{"compound": "Co2CuHf4", "space_group": "R-3m", "system": "uniaxial strain ε = -2.4% along [0001]", "method": "PET-MAD-S 1.6 (machine-learned potential)", "atomic volume [Å^3/atom]": 17}
{"compound": "BiHfSbO6", "space_group": "P-31c", "method": "HSE06", "calculated electronic band gap [eV]": 3.5}
{"compound": "Au", "system": "uniaxial strain ε = +1% along [110]", "experiment": "unstrained Au (Fm-3m): band gap = 0 eV (a metal, no gap)", "method": "AM05", "calculated electronic band gap [eV]": 0.0}
{"compound": "Al3AsSb2", "space_group": "P3m1", "method": "MS0", "formation energy per atom [eV/atom]": -0.3}
{"compound": "Cs3Sr2UTe6", "space_group": "C2/m", "system": "at 300 K", "method": "r2SCAN+rVV10", "lattice thermal conductivity along the a axis [W m⁻¹ K⁻¹]": 1.3, "b-direction phonon thermal conductivity k_ph [W m⁻¹ K⁻¹]": 1.1, "LTC along the c-axis [W m⁻¹ K⁻¹]": 1.2}
{"compound": "Co3GaGd3", "space_group": "Cmcm", "method": "r²SCAN", "5d-projected local density of states at the Fermi level per eV per gadolinium atom": 0.69, "4f-projected local density of states at the Fermi level per eV per gadolinium atom": 0.035, "3d-projected local density of states at the Fermi level per eV per cobalt atom": 0.48, "4s-projected local density of states at the Fermi level per eV per gallium atom": 0.026, "4p-projected local density of states at the Fermi level per eV per gallium atom": 0.48}
{"compound": "FeMn2Ti3", "space_group": "P4/mmm", "system": "(001) plane strained biaxially by -3%", "method": "r²SCAN", "remark": "doubtful", "density of states N(E) averaged over approximately E_F ± 0.2 eV [states/eV per atom]": 0.605, "degree of spin polarisation around E_F [%]": -67.96, "maximum spin magnetic moment on a single atom [μ_B]": 1.625, "energy relative to the unstrained structure [meV atom⁻¹]": 16.15, "mean in-plane stress σ_∥ (positive = tensile) [GPa]": -7.756}
{"compound": "BBrEu2N2", "space_group": "R-3m", "method": "r²SCAN", "D_calc [g/cc]": 5.64, "energy above the convex hull of competing phases [meV atom⁻¹]": -41, "energy of cohesion [eV/atom]": 5.17}